With r2SCAN, we obtain for K$_{2}$TlVO$_{4}$ (space group No. 59) a volume of the unit cell of 294.1 Å³, a number of formula units Z of 2 and a volume per atom of 18.38 Å³.

Calculations on CsAu$_{3}$Se$_{2}$ (space group No. 164) with PBE yield a cell volume of 207.3 Å³ and a number of formula units Z of 1.

Calculations on Sr2TiSnO6 (space group Fm-3m) with SevenNet-0 (machine-learned potential) yield a unit cell volume (Z = 4) of 523.1 Å³ and a volume per atom of 13.08 Å³.

Calculations on AcAl$_{2}$N$_{3}$ (space group No. 36) with r2SCAN yield a cell volume of 326.6 Å³, a number of formula units Z of 4 and a volume per atom of 13.61 Å³.

Calculations on HfO$_{2}$ (space group No. 12) with r2SCAN yield a unit-cell volume (Z = 8) of 343.6 Å³.

With HSE06, we obtain for K$_{2}$MgGeSe$_{4}$ (space group No. 121) a unit cell volume (16 atoms) of 440.8 Å³.

With PET-OMat-S (machine-learned potential), we obtain for W$_{3}$Ni (space group No. 221) a unit-cell volume of 59.51 Å³ and a number of formula units Z of 1.

With LDA, we obtain for TiSnS$_{4}$ (space group No. 10) a cell volume V (Z = 1) of 117.0 Å³.

Calculations on PdGe3P2 (space group P1) with HISS yield a volume of the unit cell of 219.2 Å³ and a number of atoms in the cell of 12.

Calculations on K2Ba (space group P63/mmc) with r2SCAN yield a unit cell volume (Z = 4) of 862.4 Å³ and a volume per atom of 71.87 Å³.

With r2SCAN, we obtain for LiIn$_{2}$P$_{2}$ (space group No. 166) a unit-cell volume (hexagonal axes) of 689.4 Å³ and a number of formula units Z of 6.

With PBE, we obtain for CsCl-type RuTi a unit cell volume (2 atoms) of 29.24 Å³.

Calculations on MoSi2-type FeAl$_{2}$ (space group No. 139) with r2SCAN yield a volume of the unit cell of 75.90 Å³ and a number of atoms in the cell of 6.

Calculations on Cu$_{2}$GaGe (space group No. 164) with r2SCAN yield a cell volume V of 1234 Å³ and a number of formula units Z of 20.

Calculations on CsKSiSeS$_{2}$ (space group No. 12) with r2SCAN+rVV10 yield a cell volume of 733.4 Å³ and a number of atoms in the cell of 24.

With PBEsol, we obtain for Co$_{2}$HfSiGe (space group No. 63) (remark: doubtful: it relaxed to a cell whose proportions differ from the given one's by over 8%) a volume of the unit cell (20 atoms) of 269.7 Å³.

With optB86b-vdW, we obtain for TaZrS3Te (space group P3m1) a cell volume V (6 atoms) of 135.0 Å³ and a volume per atom of 22.50 Å³.

With r2SCAN, we obtain for VPd$_{9}$In$_{2}$ (space group No. 123) a volume of the conventional unit cell (12 atoms) of 185.6 Å³.

With r2SCAN, we obtain for Sr$_{2}$C (space group No. 225) a unit cell volume of 303.8 Å³, a number of formula units Z of 4 and a volume per atom of 25.32 Å³.

Calculations on ordered LaW$_{2}$Si$_{1.5}$Ge$_{0.5}$C (space group No. 107) with MS1 yield a unit cell volume of 392.4 Å³ and a number of atoms in the cell of 24.

With optB88-vdW, we obtain for ordered Al$_{0.75}$Ga$_{0.25}$As$_{0.25}$Sb$_{0.75}$ (space group No. 25) a unit cell volume (8 atoms) of 227.0 Å³ and a volume per atom of 28.37 Å³.

Calculations on Na$_{2}$AuCoO$_{4}$ (space group No. 6) with PBEsol yield a conventional cell volume (8 atoms) of 111.7 Å³.

With HSEsol, we obtain for Ba$_{2}$SrTeO$_{6}$ (space group No. 12) a unit cell volume of 307.6 Å³ and a number of atoms in the cell of 20.

With LDA, we obtain for cinnabar-type HgSe (space group No. 154) a unit cell volume of 144.9 Å³, a number of formula units Z of 3 and a volume per atom of 24.15 Å³.

Calculations on ordered SrS$_{0.25}$Se$_{0.75}$ (space group No. 47) with r2SCAN yield a conventional cell volume of 240.4 Å³ and a number of atoms in the cell of 8.

Calculations on Ba$_{2}$Pt$_{3}$HgSn$_{4}$ (space group No. 115) with r2SCAN yield a unit cell volume (Z = 1) of 251.8 Å³ and a volume per atom of 25.18 Å³.

With rVV10, we obtain for beta-O (remark: doubtful: two programs disagree under rVV10) a unit cell volume (hexagonal axes) of 106.0 Å³ and a number of atoms in the cell of 6.

With r2SCAN, we obtain for Ti$_{2}$PdSb$_{3}$ (space group No. 115) a volume of the unit cell of 122.1 Å³, a number of atoms in the cell of 6 and a volume per atom of 20.34 Å³.

Calculations on BaRu$_{2}$O$_{7}$ (space group No. 5) with r2SCAN+rVV10 yield a volume of the unit cell (20 atoms) of 308.8 Å³.

Calculations on K$_{3}$Ca$_{2}$F$_{7}$ (space group No. 139) with PET-MAD-S 1.6 (machine-learned potential) yield a volume of the unit cell (Z = 2) of 427.0 Å³.

With B3LYP, we obtain for Rb$_{2}$CaPbBr$_{6}$ (space group No. 225) a unit cell volume of 1661 Å³ and a number of formula units Z of 4.

Calculations on Nb6AgPd3 (space group Amm2) with PBEsol yield a cell volume V of 331.3 Å³ and a number of formula units Z of 2.